Calculated properties

DD-r2SCANH+SOC predicts that ordered In₂Si₀.₅Ge₁.₅O₇ (space group R-3m, No. 166) has a theoretical smallest valence-to-conduction band gap at the same k-point of 4.201 eV.

MGGAC gives ZnTl2SnAs4 (space group I-42m) (remark: doubtful: the gap is so narrow that the bands may be crossed or inverted) a theoretical smallest valence-to-conduction band gap at the same k-point of 0.119 eV.

DFT-LDA predicts that a 2D sheet of ordered AgBr₀.₅I₀.₅ has a theoretical smallest valence-to-conduction band gap at the same k-point of 1.497 eV.

DFT-LDA predicts that SrAg2S2 (space group P-3m1) has a theoretical smallest valence-to-conduction band gap at the same k-point of 0.852 eV.

HSE06 hybrid DFT predicts that ScFrSe₂ (space group P6₃/mmc, No. 194) has a theoretical smallest valence-to-conduction band gap at the same k-point of 2.638 eV, a G_Hill of 24.66 GPa, an aggregate Young's modulus Y (VRH) of 61.64 GPa, an elastic stiffness c11 of 72.20 GPa, an elastic stiffness c12 of 24.96 GPa and an elastic stiffness c13 of 21.97 GPa.

HSE06 hybrid DFT gives barium titanate (space group C222₁, No. 20) a theoretical smallest valence-to-conduction band gap at the same k-point of 3.687 eV. Experimentally, BaTiO3 (tetragonal, P4mm) has a smallest direct gap of 3.05 eV (single crystal, 298 K, from k^2 extrapolation, optical absorption edge).

HSE06 hybrid DFT predicts that IrCo₃Cu₄Te₈ (space group R-3m, No. 166) (remark: doubtful) has a theoretical smallest valence-to-conduction band gap at the same k-point of 0.854 eV.

HSE06 hybrid DFT gives PbZnP₂ (space group I-42d, No. 122) (+2% biaxial strain in the (001) plane) a theoretical smallest valence-to-conduction band gap at the same k-point of 0.412 eV, a strain energy Es of 5.663 meV atom⁻¹ and an average in-plane stress (tensile positive) of 2.037 GPa.